Computed values

crystal  space group  theory  result
orthorhombic zinc chromium nitride (Zn3CrN4)  Pmn21, orthorhombic  r2SCAN  cell volume V 180.5 Å³; number of formula units Z 2; volume per atom 11.28 Å³
trigonal thorium tin oxide (ThSn2O6)  P-31m, trigonal  r2SCAN  cell volume V (9 atoms) 125.2 Å³
face-centered cubic Ir  -  optB88-vdW  cell volume V 58.33 Å³; number of atoms in the cell 4
tetragonal scandium platinum silicide (Sc5Pt4Si)  P4/mmm, tetragonal  MS-B86bl  cell volume V (Z = 1) 179.4 Å³
monoclinic hafnium titanium oxide (HfTi3O5)  Cc, monoclinic  r2SCAN+U  cell volume V 409.0 Å³; number of formula units Z 4
YIr3B2  P6/mmm  PBEsol  cell volume V 79.17 Å³; number of formula units Z 1
cubic intermetallic Cs4PtTl4  P-43m, cubic  PBE  cell volume V 500.8 Å³; number of atoms in the cell 9
BaLaAg2  Pmn21  r2SCAN  cell volume V 256.2 Å³; number of formula units Z 2
triclinic indium aluminum gallium phosphide (In8AlGa3P12)  P1, triclinic  PET-OMAD-S (machine-learned potential)  cell volume V 565.7 Å³; number of atoms in the cell 24; volume per atom 23.57 Å³
tetragonal Si3GeS8  I-42m, tetragonal  rev-vdW-DF2  cell volume V 507.5 Å³; number of formula units Z 2
cubic ordered Mg0.5Zn0.5Y2O4  F-43m, cubic  HSE06  cell volume V 797.6 Å³; number of atoms in the cell 56; volume per atom 14.24 Å³
tetragonal radium bismuth niobium oxide (Ra2BiNbO6)  I4/m, tetragonal  r2SCAN  cell volume V 326.4 Å³; number of atoms in the cell 20
Al2O3  R3m  PBEsol  cell volume V (hexagonal axes) 136.4 Å³; number of atoms in the cell 15
tetragonal zinc yttrium scandium nitride (ZnY2ScN)  P4/mmm, tetragonal  r2SCAN+D3(BJ)  cell volume V (5 atoms) 98.87 Å³
Rb4OI  P4/nmm  r2SCAN+rVV10  cell volume V (12 atoms) 537.1 Å³; volume per atom 44.76 Å³
MnClF  Pmmn  r2SCAN+rVV10  cell volume V 111.4 Å³; number of atoms in the cell 6
CsCl-type RuZr  -  LDA  cell volume V (Z = 1) 33.20 Å³
hexagonal intermetallic NbIrIn  P-62m, hexagonal  PET-OMat-S (machine-learned potential)  cell volume V (9 atoms) 158.2 Å³
tetragonal intermetallic Zr3In2Ga  P4/mmm, tetragonal  r2SCAN+SOC  cell volume V 125.0 Å³; number of atoms in the cell 6; volume per atom 20.84 Å³
orthorhombic intermetallic Ir2Al3  Immm, orthorhombic  r2SCAN  cell volume V (10 atoms) 138.2 Å³
HfGeF8  Pbcm  r2SCAN+rVV10  cell volume V 464.4 Å³; number of formula units Z 4
tetragonal lanthanum vanadium oxide (LaVO4)  I41/a, tetragonal  r2SCAN  cell volume V 323.0 Å³; number of formula units Z 4
monoclinic iridium iodide (IrI3)  C2/m, monoclinic  r2SCAN+rVV10  cell volume V (Z = 4) 524.3 Å³
rhombohedral rubidium silver bismuth bromide (RbAg2BiBr6)  R3, rhombohedral  r2SCAN+rVV10  cell volume V (hexagonal axes) 956.4 Å³; number of atoms in the cell 30; volume per atom 31.88 Å³